Calculated properties

| Crystal | Space group | Case | Functional | Remark | Result |
|---|---|---|---|---|---|
| Ca<sub>7</sub>SeCl<sub>12</sub> | R-3 | - | HSE06 hybrid DFT | - | theoretical minimum direct band gap 5.80 eV; theoretical SOC-corrected band gap 5.69 eV |
| La3Ni2Ag2Si4 | Immm | - | r2SCAN meta-GGA | - | V<sub>zz</sub>(Ni) -0.49 ×10²¹ V/m²; η<sub>Q</sub>(Ni) 0.76; Ni quadrupolar coupling magnitude 1.91 MHz; highest NQR transition frequency for Ni 1.04 MHz; V<sub>zz</sub>(Ag) 16.6 ×10²¹ V/m²; η<sub>Q</sub>(Ag) 0.13 |
| chalcopyrite ZnSiP2 | I-42d | - | Boltzmann equation in r2SCAN | - | proportion of κ<sub>L</sub> due to wave-like phonon tunnelling at 300 K (Boltzmann equation, r2SCAN) 0.58 %; ratio of κ<sub>L</sub> in the most conductive direction to that in the least conductive at 300 K (Boltzmann transport, r²SCAN) 1.01; minimum principal component of κ<sub>ph</sub>(300 K) from the BTE at the r²SCAN level 27.62 W m⁻¹ K⁻¹; mean phonon Γ/ω at 300 K (r2SCAN BTE) 0.62 %; isotropic average of the lattice thermal conductivity tensor at 300 K (Boltzmann transport, r2SCAN meta-GGA) 27.70 W m⁻¹ K⁻¹ |
| beta-boric oxide | - | Cl substitutional on O (ClO), 4a (0, 0.25, 0.93) | DD-RSH-CAM | further charges may be stable | transition level ε(+/−) measured from the VBM 7.87 eV; transition level ε(+/−) measured down from the CBM 5.09 eV |
| WPt2 | Immm | neutral W vacancy, W-rich | r2SCAN meta-GGA | - | unrelaxed formation energy E<sub>f</sub> 2.23 eV; Δμ<sub>tot</sub> 0.0 Bohr magnetons |
| AgAu<sub>2</sub>O<sub>4</sub> | I4<sub>1</sub>/a | - | r2SCAN meta-GGA | - | net magnetic moment μ 0.14 μB per atom |
| Nb<sub>8</sub>In | I4/mmm | - | r2SCAN meta-GGA | - | Drude plasma frequency in the a direction 3.5 eV; c-axis plasma frequency 6.0 eV |
| TiNi<sub>9</sub>Al<sub>2</sub> | P4/mmm | - | r2SCAN meta-GGA | - | spontaneous magnetization 0.15 T; spin polarization of the density of states at the Fermi level -75 % |
| CaAl<sub>2</sub>O(BO<sub>3</sub>)<sub>2</sub> | R-3c | neutral Al-site vacancy (VAl), Al-rich | r2SCAN meta-GGA | - | unrelaxed formation energy E<sub>f</sub> 14.17 eV; Δμ<sub>tot</sub> 1 Bohr magnetons |
| LuInO3 | Ibca | temperature: 300 | r2SCAN meta-GGA | - | largest eigenvalue of κ<sub>lat</sub> (r2SCAN, phonon BTE, T = 300 K) 10.95 W m⁻¹ K⁻¹; mean κ<sub>lat</sub> at 300 K with no phonon–isotope scattering (r2SCAN phonon BTE) 10.36 W m⁻¹ K⁻¹; 4ph scattering rate Γ<sub>4ph</sub> normalised by the total rate for heat-carrying modes at 300 K (BTE with r2SCAN force constants) 3.1 %; phonon mean free path at which the normalized cumulative κ<sub>L</sub> reaches 0.5 (BTE with r2SCAN, T = 300 K) 113.1 nm; a-axis lattice thermal conductivity at 300 K (r2SCAN, phonon BTE) 10.95 W m⁻¹ K⁻¹; lattice thermal conductivity along the b axis at 300 K (BTE, r2SCAN) 10.39 W m⁻¹ K⁻¹ |
| C<sub>18</sub>H<sub>32</sub>Cl<sub>2</sub>N<sub>2</sub>O<sub>4</sub> | P-1 | - | r2SCAN meta-GGA | - | r2SCAN E<sub>g</sub> w/o SOC 1.84 eV |
| HgZn<sub>2</sub>S<sub>3</sub> | Cc | - | HSE06 with spin-orbit coupling where it matters, at 300 K | - | HSE06 hole DOS mass 1.25 mₑ |
| FeTeS | Pmn2<sub>1</sub> | T = 600 K | r2SCAN meta-GGA | - | phonon thermal conductivity 7.0 W m⁻¹ K⁻¹; lattice thermal conductivity κ<sub>pure</sub> of isotopically pure material 7.2 W m⁻¹ K⁻¹; lattice contribution to the thermal conductivity with 100 nm grains 4.9 W m⁻¹ K⁻¹; lattice heat diffusivity 3.0 mm²/s; volumetric heat capacity at constant volume 2.32 MJ/(m³ K); mode-heat-capacity-weighted average anharmonic linewidth as a percentage of frequency 0.95 |
| interface of PbHfO<sub>3</sub> with LaSc<sub>0.25</sub>Y<sub>0.75</sub>O<sub>3</sub> (substrate: PbHfO<sub>3</sub>(001)) | - | - | a dielectric-dependent hybrid+SOC | - | band offset VBM(PbHfO<sub>3</sub>) − VBM(LaSc<sub>0.25</sub>Y<sub>0.75</sub>O<sub>3</sub>) 0.709 eV; theoretical energy gap of PbHfO<sub>3</sub> 3.484 eV; theoretical energy gap of LaSc<sub>0.25</sub>Y<sub>0.75</sub>O<sub>3</sub> 6.707 eV |
| a-HfO<sub>2</sub> | - | Eu substitutional on Hf (EuHf), arithmetic mean over sites | HSE06 hybrid DFT | this method missed its lab check; a learned potential made the glass; only 2 of 5 sites gave a value | -1 → 0 charge transition level above the valence band top, atoms fixed in the relaxed structure of charge state -1 0.11 eV; unrelaxed charge transition level, energy below E<sub>CBM</sub>, -1 → 0 in the -1 geometry 5.57 eV |
| AgCu5Sn2 | Amm2 | - | optB86b-vdW | doubtful: it includes the strain energy of another functional's geometry | formation enthalpy 0.03 eV atom⁻¹ |
| La2Se3 | C2/m | - | PET-OMAD-S (machine-learned potential) | - | average volume per atom 34.0 Å³/atom |
| NiCuZnAl | P4mm | - | r2SCAN meta-GGA | - | interband ε<sub>2</sub> at 0.5 eV 31; interband ε<sub>2</sub> at 0.75 eV 30; interband ε<sub>2</sub> at 1 eV 18; interband ε<sub>2</sub> at 1.25 eV 6.9; interband ε<sub>2</sub> at 1.5 eV 4.7; interband ε<sub>2</sub> at 2 eV 7.0 |
| a-S-Sb-Ge (29 at.% Sb and 21 at.% Ge, balance S) | - | - | r2SCAN+rVV10 | a learned potential made the glass | harmonic lattice specific heat C<sub>V</sub> at 100 K 0.228 J/(g K); harmonic lattice specific heat C<sub>V</sub> at 150 K 0.285 J/(g K); harmonic lattice specific heat C<sub>V</sub> at 200 K 0.316 J/(g K); harmonic lattice specific heat C<sub>V</sub> at 250 K 0.334 J/(g K); harmonic lattice specific heat C<sub>V</sub> at 300 K 0.345 J/(g K); harmonic lattice specific heat C<sub>V</sub> at 400 K 0.357 J/(g K) |
| Na<sub>3</sub>Ca<sub>2</sub>BiO<sub>6</sub> | Fddd | - | r2SCAN meta-GGA | - | elastic tensor component C<sub>11</sub> 145 GPa; elastic tensor component C<sub>12</sub> 54.0 GPa; elastic tensor component C<sub>13</sub> 43.9 GPa; elastic tensor component C<sub>22</sub> 131 GPa; elastic tensor component C<sub>23</sub> 47.5 GPa; elastic tensor component C<sub>33</sub> 179 GPa |
| NaGaAs | C2/m | biaxial ε<sub>∥</sub> = -1%, (001) plane | HSE06 hybrid DFT | - | lowest q = 0 optical phonon frequency ν<sub>opt</sub> (minus sign if imaginary) 82.17 cm-1 |
| Rb5CrCl8 | Cmmm | - | r2SCAN+U+rVV10 | - | m*<sub>DOS</sub> (electrons) 9.6 mₑ; effective density of states for electrons at T = 300 K 7.4e+20 cm^-3; energy separation to the next conduction band of the same spin 0.08 eV; absolute energy difference between the majority- and minority-spin conduction band edges 1.43 eV; hole effective mass 11 mₑ; valence band DOS mass 9.2 mₑ |
| Cu<sub>4</sub>Al | C2/m | - | vdW-DF3-opt2 | - | density of states within about 0.2 eV of the Fermi energy 0.294 states/eV per atom |
| Sr<sub>2</sub>Cu<sub>2</sub>In | Immm | - | PET-OMAD-S (machine-learned potential) | - | lowest q = 0 optical phonon frequency ν<sub>opt</sub> (minus sign if imaginary) 85.83 cm-1 |